Calculated properties

Ti₄TaN₅ (I4/mmm) by r²SCAN => total magnetic moment 0.00 μB/formula unit
K₂LiTiAs₂ (Ibam) by r2SCAN+rVV10 => total magnetic moment 0.00 μB per formula unit
Sr3Rh4Sn4 (I-43m) by r²SCAN => net magnetic moment per f.u. 0.00 Bohr magnetons
CMn₂ (P-3m1) by MS0 => total spin moment 5.0 μB per formula unit
CaCd₁₁Zn₄Se₁₆ (I-42m) by r2SCAN+rVV10 => magnetic moment 0.00 μB per formula unit
VCu (P4/nmm) by r²SCAN => total spin moment 0.00 μB/formula unit
LuZrN₂ (R-3m) by r²SCAN => total spin moment per formula unit 0.00 μB
FeRh2Te4 (P-1) by HSE => net moment 0.00 μB/formula unit